Compound	Space group	Theory	Remark	Result
Cs2YPaSe4	P2/m	r2SCAN+rVV10	-	magnitude of the spin contribution to the protactinium magnetic moment in the presence of SOC 1.22 μB
La<sub>10</sub>Re<sub>2</sub>Br<sub>15</sub>	No. 2	r2SCAN+rVV10	-	number of electrons in occupied 5d states per La atom 1.9; band center ε_5d − E<sub>VBM</sub> of occupied La states -3.14 eV; number of electrons in occupied 4f states per La atom 0.2; band center ε_4f − E<sub>VBM</sub> of occupied La states -2.54 eV; number of electrons in occupied 5d states per Re atom 6.0; band center ε_5d − E<sub>VBM</sub> of occupied Re states -1.83 eV
MnGaTeO6	C2/c	r2SCAN+U	without LO-TO splitting	highest phonon wavenumber at q = 0 (without LO–TO splitting) 711 cm-1
Zr<sub>2</sub>SeS<sub>3</sub>	No. 12	r2SCAN+rVV10	-	S a-axis RMS displacement at 298 K 0.102 Å; u<sub>rms</sub>(S) along b at 298 K 0.087 Å; rms displacement of S along c at 298 K 0.097 Å
MgNb<sub>4</sub>O<sub>10</sub>	No. 1	r2SCAN+SOC	The undoped crystal's own electrons and holes change the coefficient by 10 μV/K or more up to 10¹⁹ per cm³ at 600 K and up to 10²⁰ at 900 K, and the second set's often at heavier doping and lower temperature too. Those values, of which some even have their sign reversed, hang on the gap, and on giving electrons and holes the same relaxation time. r2SCAN usually makes a gap too narrow. HSE06 gives these bands a gap of 1.26 eV	thermoelectric power of the undoped crystal at room temperature -320 μV K⁻¹; thermoelectric power of the undoped crystal at 600 K -219 μV K⁻¹; thermoelectric power of the undoped crystal at 900 K -184 μV K⁻¹
LaHf<sub>2</sub>Co<sub>9</sub>	No. 166	r²SCAN	-	La local moment -0.22 μB; Hf local moment -0.35 μB
amorphous Ti0.6Si0.4O1.71N0.19 on 4H-SiC	-	r2SCAN with hybrid band edges	a learned potential made the glass; this method failed a lab check: barrier for electrons	conduction-band offset ΔE<sub>c</sub> (Ti<sub>0.6</sub>Si<sub>0.4</sub>O<sub>1.71</sub>N<sub>0.19</sub> minus 4H-SiC) 0.144 eV
Ca<sub>3</sub>In<sub>2</sub>Sn<sub>4</sub>	No. 12	r²SCAN	-	elastic stiffness constant C<sub>46</sub> 8.6 GPa